## ScGe<sub>3</sub>O<sub>6</sub>H<sub>3</sub> (R3m, rhombohedral), at 3 GPa
BLYP results
m<sub>e</sub>*: 0.79 m0

## ordered ZnS<sub>0.8</sub>Te<sub>0.2</sub> (I-4, tetragonal)
BLYP+D3(BJ) results
m<sub>e</sub>*: 0.15 m0

## Na3Bi2ScTe6 (C2/m)
r2SCAN+rVV10 results
m<sub>e</sub>*: 0.82 m0

## K2Ag2HfTe4 (C222)
r2SCAN+rVV10 results
m<sub>e</sub>*: 0.58 m0

## HfTa<sub>6</sub>TeO<sub>20</sub> (P-4m2, tetragonal)
r2SCAN, without spin-orbit coupling, over all directions results
m<sub>e</sub>*: 0.72 m0

## BaSrNbWO<sub>6</sub> (F-43m, cubic)
r2SCAN+U results
m<sub>e</sub>*: 0.69 m0

## AuCdAlTe<sub>3</sub> (Cm, monoclinic)
HSE06 hybrid DFT results
m<sub>e</sub>*: 0.09 m0

## ScInAl<sub>2</sub>O<sub>6</sub> (P-3m1, trigonal)
DFT (PBEsol) results
m<sub>e</sub>*: 0.43 m0